HgAl2Te4 (space group I-4) was studied in PET-OMAD-S (machine-learned potential), where its unit cell volume (14 atoms) equals 442.4 Å³.
Within r²SCAN, Sc₄TiRh₅ (space group P4/mmm) is found to have a unit cell volume of 162.0 Å³, a number of formula units Z of 1 and a volume per atom of 16.20 Å³.
CuMnO₃ (space group P-1) was studied in r²SCAN+U, where its unit cell volume equals 96.90 Å³ and its number of formula units Z equals 2.
B2 ZrOs was studied in RPBE, where its volume of the unit cell (Z = 1) equals 35.89 Å³.
YAlGa₆N₈ (space group C2/m) was studied in GGA-PBEsol, where its unit-cell volume equals 319.9 Å³ and its number of atoms in the cell equals 32.
Within HSE, Cu₂C₂N₂TeS (space group Pm) is found to have a conventional cell volume of 168.0 Å³ and a number of formula units Z of 1.
Within r²SCAN, Ca₂RhPt₂ (space group Immm) is found to have a cell volume (Z = 2) of 206.7 Å³.
Hg₅Ga₂Si₂Te₁₁ (space group P1) was studied in r²SCAN, where its unit cell volume equals 686.2 Å³, its number of formula units Z equals 1 and its volume per atom equals 34.31 Å³.
Cu₂ZnGeS₂Se₂ (space group C2) was studied in r²SCAN, where its volume of the conventional unit cell (16 atoms) equals 321.2 Å³.
Within AM05, H₄MnO₂Cl₂ (space group C2/m) is found to have a unit cell volume of 237.7 Å³, a number of atoms in the cell of 18 and a volume per atom of 13.21 Å³.
Within rev-vdW-DF2, TaWPtS₆ (space group Cm) is found to have a unit cell volume of 341.8 Å³ and a number of formula units Z of 2.
wurtzite-derived Zn₂PN₃ was studied in r²SCAN+D4, where its volume of the unit cell equals 247.9 Å³ and its number of atoms in the cell equals 24.